First-principles data

## YZrIr2Al in I-4m2, no. 119
HSE06 results
lowest optical-branch frequency at the BZ center (negative for an imaginary mode): 87.35 cm⁻¹